Calculations on RbIrS2 in P-3m1 with PBEsol yield a unit cell volume (4 atoms) of 83.73 Å³.

With r2SCAN, we obtain for Mn7Fe2Sb8 in P3m1 a unit cell volume of 348.5 Å³ and a number of formula units Z of 1.

Calculations on Al2ZrN3 in R3m with r2SCAN yield a unit cell volume (hexagonal axes, Z = 12) of 798.5 Å³.

With PET-OMat-S (machine-learned potential), we obtain for ordered Mo0.75W0.25 in Pm-3n a unit cell volume of 129.1 Å³, a number of atoms in the cell of 8 and a volume per atom of 16.14 Å³.